## LiNb8O14 in Pbam, #55
DFT (r2SCAN) results
volume of the conventional unit cell: 559.8 Å³
number of atoms in the cell: 46
volume per atom: 12.17 Å³